PBE+U run on FFe₄O₅Rb (C2/m) finished: unit cell volume (Z = 2) = 276.8 Å³
r²SCAN run on CaRhZn (Pnma) finished: cell volume (12 atoms) = 228.5 Å³
r2SCAN+rVV10 run on Ba₃OP₂ (Pbam) finished: unit cell volume = 637.7 Å³, number of atoms in the cell = 24
SevenNet-l3i5 (machine-learned potential) run on Mn4GaGe (Cmcm) finished: cell volume V (Z = 4) = 324.1 Å³
DFT-LDA run on AsGa₂In₂Sb₃ (Pm) finished: cell volume (8 atoms) = 233.8 Å³
r²SCAN run on Cu₂Ga₂O₅Se₂Sr₃ (I4/mmm) finished: volume of the conventional unit cell (28 atoms) = 420.4 Å³, volume per atom = 15.02 Å³
LAK run on wurtzite ZnSe (P63mc) finished: cell volume = 95.19 Å³, number of atoms in the cell = 4
r²SCAN run on CoY₂Zn (Fm3̄m) finished: unit-cell volume = 325.0 Å³, number of formula units Z = 4, volume per atom = 20.31 Å³
r²SCAN run on Al₉Mo (P6₃/m) finished: unit cell volume (Z = 2) = 347.4 Å³
r²SCAN run on Ga₂Ni₃Zn (P4/mmm) finished: cell volume = 70.86 Å³, number of formula units Z = 1, volume per atom = 11.81 Å³
PET-OMAD-S (machine-learned potential) run on GeSi₁₁ (C2) finished: unit cell volume = 425.7 Å³, number of atoms in the cell = 24
GGA-PBEsol run on Au₂HgSc₃ (P4/mmm) finished: cell volume V = 117.2 Å³, number of formula units Z = 1